First-principles data

Crystal	Space group	System	Method	Result
CaCl2	Fm-3m	on the lattice of SrCl2	PBEsol	average distance from each atom to its closest neighbor 2.990 Å; mean distance d<sub>avg</sub> of the 8 nearest atoms from the Ca site 2.990 Å
ordered Sc<sub>0.5</sub>Al<sub>0.5</sub>N(10-10) slab	#166	5.3 Å film	PBEsol	average distance from each atom to its closest neighbor 1.902 Å; film thickness t from the outermost nuclear positions 5.865 Å; shortest interatomic distance d<sub>min</sub> 1.784 Å
WMo	Cmmm	(100) surface, 9.5 Å film	PBE	average distance from each atom to its closest neighbor 2.664 Å; film thickness t from the outermost nuclear positions 7.639 Å; shortest interatomic distance d<sub>min</sub> 2.632 Å
PdAg	#123	on the lattice of PdZn	PBEsol	average distance from each atom to its closest neighbor 2.625 Å; mean distance d<sub>avg</sub> of the 12 nearest atoms from the Ag site 2.705 Å
TiAg	#129	on the lattice of TiCd	PBEsol	average distance from each atom to its closest neighbor 2.843 Å; mean distance d<sub>avg</sub> of the 12 nearest atoms from the Ag site 3.000 Å
CoSi2	-	(110) film, about 10 Å thick, with Ni for the outermost Co	PBEsol	average distance from each atom to its closest neighbor 2.295 Å; height difference Δz between the highest and lowest atoms 7.773 Å; distance from a substituted site to the nearest host atom in the film 2.274 Å
ordered In<sub>0.5</sub>Ga<sub>0.5</sub>N	#115	+2% biaxial strain in the (110) plane, other dimensions held	PBEsol	average distance from each atom to its closest neighbor 2.043 Å; shortest Ga–X distance (X in the first shell) 2.001 Å; maximum first-shell bond length around gallium 2.001 Å
wurtzite magnesium telluride(11-20) slab	-	11.5 Å film	r2SCAN	average distance from each atom to its closest neighbor 2.751 Å; film thickness t from the outermost nuclear positions 9.475 Å; shortest interatomic distance d<sub>min</sub> 2.710 Å